Calculated properties

In2BiTe [P4/mmm]
functional: PET-OMat-S (machine-learned potential)
unit-cell volume (Z = 1): 126.1 Å³

Mg4Ir8Al3Si [Pm-3m]
functional: SevenNet-l3i5 (machine-learned potential)
unit-cell volume (Z = 1): 226.3 Å³
volume per atom: 14.14 Å³

TaTiC2 [Pmmn]
functional: DFT-HSE06
unit-cell volume (8 atoms): 84.10 Å³

Ni2In3 [P-3m1]
functional: MACE-MPA-0 (machine-learned potential)
unit-cell volume: 91.34 Å³
number of atoms in the cell: 5

Li4NpO5 [I4/m]
functional: DFT-r2SCAN
unit-cell volume (Z = 2): 195.5 Å³

Ta4CP2N [P-3m1]
functional: PET-OMat-S (machine-learned potential)
unit-cell volume (8 atoms): 108.0 Å³

Ti3TaTl2C2 [P3m1]
functional: GAM
unit-cell volume: 124.6 Å³
number of formula units Z: 1

Ti2WNi [P4/mmm]
functional: PET-OMat-S (machine-learned potential)
unit-cell volume (4 atoms): 59.50 Å³

HfZn3AlGa2 [C2/m]
functional: DFT-r2SCAN
unit-cell volume: 248.2 Å³
number of formula units Z: 2

TiTaMnNi [F-43m]
functional: AM05
unit-cell volume: 214.4 Å³
number of formula units Z: 4

NaCl-type VH
functional: DFT (LDA)
unit-cell volume (Z = 4): 57.90 Å³

wurtzite ZnS
functional: PET-OMat-S (machine-learned potential)
unit-cell volume: 80.91 Å³
number of formula units Z: 2

VMnB2 [Amm2]
functional: DFT-r2SCAN
remark: doubtful
unit-cell volume: 70.34 Å³
number of atoms in the cell: 8
volume per atom: 8.793 Å³

Hf4Bi7Sb [I-42m]
functional: r2SCAN+SOC
unit-cell volume: 638.8 Å³
number of atoms in the cell: 24
volume per atom: 26.61 Å³

K3Li3As2 [R-3m]
functional: DFT-r2SCAN
unit-cell volume (hexagonal axes): 681.4 Å³
number of formula units Z: 3

Ge5SiN8 [I-4]
functional: SevenNet-l3i5+D3(BJ) (machine-learned potential)
unit-cell volume: 309.7 Å³
number of atoms in the cell: 28